crystal, space group, functional, S_vib at 50 K [J/(mol K)], S_vib at 100 K [J/(mol K)], S_vib at 200 K [J/(mol K)], S_vib at 298 K [J/(mol K)], S_vib at 600 K [J/(mol K)], S_vib at 1000 K [J/(mol K)], experimental value
Zn2SiTe4, I-42m, r2SCAN+rVV10, 47.6, 115.5, 212.8, 277.2, 395.5, 483.7, -
La6Pd13Zn4, Im-3m, r2SCAN meta-GGA, 152, 414, 766, 987, 1382, 1674, -
titanium niobium phosphate (TiNb(PO4)3), R3c, r2SCAN meta-GGA, 20, 68, 175, 270, 495, 690, -
ZnSbF7, Imma, r2SCAN meta-GGA, 35.1, 86.4, 175.5, 243.0, 383.4, 494.1, -
Ba4ZrAs4, P42/nmc, r2SCAN+rVV10, 76.5, 180.9, 316.8, 403.2, 557.1, 671.4, -
BaDyFe4O7, P1, r2SCAN+U, 35, 104, 229, 328, 530, 690, -
CrB-type YGe, Cmcm, r2SCAN meta-GGA, 5.8, 23.2, 51.4, 70.0, 104.0, 129.4, -
CrVMo2O6, R3, r2SCAN+U, 5, 29, 98, 164, 312, 433, -
KGe2V3O9, P63/mmc, r2SCAN+U, 21, 70, 182, 280, 501, 681, -
NbNiB2, Pnma, r2SCAN meta-GGA, 1.6, 11.6, 38.8, 64.0, 122.0, 170.0, -
Li(O2)4, P2/m, r2SCAN+rVV10, 21.6, 75.6, 171.0, 239.4, 371.7, 478.8, -
MnNbF6, P-1, r2SCAN+U, 24.0, 72.8, 158.4, 222.4, 350.4, 449.6, -
defect chalcopyrite CdGa2S4, I-4, r2SCAN meta-GGA, 26.6, 72.1, 151.9, 211.4, 326.2, 413.7, "standard entropy 226.1 J/(mol K) (298 K, heat capacity integration)"
orthorhombic triiron boride (Fe3B), Pnma, r2SCAN meta-GGA, 2.8, 18.0, 54.8, 85.2, 147.6, 197.2, -
LaRhSi2, Cmcm, r2SCAN meta-GGA, 12.0, 40.4, 90.0, 125.2, 192.0, 242.0, -
InPSeS3, P1, r2SCAN+rVV10, 27.0, 68.4, 135.6, 184.8, 282.0, 356.4, -